DFT results

* Fe2NiB (Pnma, no. 62): DFT (r2SCAN) modulus of rigidity 89.0 GPa, modulus of elasticity 233 GPa, Poisson's ratio 0.31, volumetric mass density 7.70 g cm⁻³, bulk modulus −V(∂P/∂V) 202 GPa, elastic anisotropy (universal index) 0.87
* Ta2CrMn8Al (Cm, no. 8): DFT (r2SCAN) modulus of rigidity 87.1 GPa, modulus of elasticity 194 GPa, Poisson's ratio 0.11, volumetric mass density 8.70 g cm⁻³, bulk modulus −V(∂P/∂V) 83.1 GPa, elastic anisotropy (universal index) 0.08
* Zr6OsSb2 (P-62m, no. 189): DFT (r2SCAN) modulus of rigidity 59 GPa, modulus of elasticity 153 GPa
* Sr2Pd3CuAs4 (P-4m2): DFT (r2SCAN) modulus of rigidity 31.2 GPa, modulus of elasticity 84.0 GPa, Poisson's ratio 0.35, volumetric mass density 7.22 g cm⁻³, bulk modulus −V(∂P/∂V) 91.6 GPa, elastic anisotropy (universal index) 0.28
* Ti3TaNb4 (Immm): DFT (r2SCAN) modulus of rigidity 26.5 GPa, modulus of elasticity 74.9 GPa, Poisson's ratio 0.41, volumetric mass density 8.15 g cm⁻³, bulk modulus −V(∂P/∂V) 147 GPa, elastic anisotropy (universal index) 1.4
* Nd2WO6 (P2_12_12_1, no. 19): DFT (r2SCAN) modulus of rigidity 56.6 GPa, modulus of elasticity 149 GPa, Poisson's ratio 0.31, volumetric mass density 7.36 g cm⁻³, bulk modulus −V(∂P/∂V) 133 GPa, elastic anisotropy (universal index) 0.05 [experiment: Nd2WO6 (monoclinic, scheelite-related, C2/c): density 7.55 g/cm³ (single crystal, X-ray density, X-ray diffraction)]
* La5CoAl2 (Pbam, no. 55): DFT (r2SCAN) modulus of rigidity 13.9 GPa, modulus of elasticity 37.4 GPa, Poisson's ratio 0.34, volumetric mass density 5.60 g cm⁻³, bulk modulus −V(∂P/∂V) 37.9 GPa, elastic anisotropy (universal index) 2.2
* AgScP2Se6 (P-31c, no. 163): r2SCAN+rVV10 modulus of rigidity 15.6 GPa, modulus of elasticity 39.5 GPa, Poisson's ratio 0.27, volumetric mass density 4.71 g cm⁻³, bulk modulus −V(∂P/∂V) 24.0 GPa, elastic anisotropy (universal index) 1.6
* Zr3Ru4Zn (R-3m, no. 166): DFT (r2SCAN) modulus of rigidity 81.1 GPa, modulus of elasticity 213 GPa, Poisson's ratio 0.32, volumetric mass density 9.48 g cm⁻³, bulk modulus −V(∂P/∂V) 193 GPa, elastic anisotropy (universal index) 0.03
* LaSnO (P4/nmm): r2SCAN+rVV10 modulus of rigidity 30 GPa, modulus of elasticity 79 GPa
* YCo(CN)6 (P63/mmc): DFT (r2SCAN) modulus of rigidity 15.7 GPa, modulus of elasticity 43.0 GPa, Poisson's ratio 0.37, volumetric mass density 1.63 g cm⁻³, bulk modulus −V(∂P/∂V) 54.3 GPa, elastic anisotropy (universal index) 4.8
* MnPd14Sb (P4/mmm, no. 123): DFT (r2SCAN) modulus of rigidity 45.0 GPa, modulus of elasticity 124 GPa, Poisson's ratio 0.38, volumetric mass density 11.4 g cm⁻³, bulk modulus −V(∂P/∂V) 175 GPa, elastic anisotropy (universal index) 2.2
* MnRh3Al2 (P-3m1, no. 164): DFT (r2SCAN) modulus of rigidity 111 GPa, modulus of elasticity 281 GPa, Poisson's ratio 0.27, volumetric mass density 8.58 g cm⁻³, bulk modulus −V(∂P/∂V) 202 GPa, elastic anisotropy (universal index) 0.06
* Bi2GeS4 (R-3m, no. 166): r2SCAN+rVV10 modulus of rigidity 25.0 GPa, modulus of elasticity 61.9 GPa, Poisson's ratio 0.24, volumetric mass density 6.05 g cm⁻³, bulk modulus −V(∂P/∂V) 36.3 GPa, elastic anisotropy (universal index) 1.4
* LiCuMgCrO4 (P2/m, no. 10): r2SCAN+U modulus of rigidity 83 GPa, modulus of elasticity 210 GPa
* In6Ti2O13 (R-3, no. 148): DFT (r2SCAN) modulus of rigidity 56 GPa, modulus of elasticity 150 GPa